Within r2SCAN+DMFT at 600 K with no U on the anions, AlNi₃O₆ in P2₁/m (double counting: following, bands: r2scan, kelvin: 600, wavelength: 5000) (remark: as a metal, which may be false) is found to have a band gap in the paramagnetic state (DMFT optics) of 0.0 eV and an α_sol (flat surface, DMFT) of 74 %.
B2 CoAl in Pm-3m (double counting: fixed, bands: r2scan, kelvin: 600, wavelength: 5000) was studied in r2SCAN+DMFT at 600 K with a fixed double counting, where its band gap in the paramagnetic state (DMFT optics) equals 0.0 eV, its DMFT reflectance at 5000 nm equals 92 %, its DMFT absorption coefficient at 5000 nm equals 33.4 per μm, its ratio of DMFT to DFT optical spectral weight up to 0.5 eV equals 88 %, its α_sol (flat surface, DMFT) equals 47.7 % and its light transmittance τv (metal film, thickness 10 nm, DMFT) equals 36 %. In the lab, CoAl (Pm-3m) shows a band gap of 0 eV (metallic, no gap).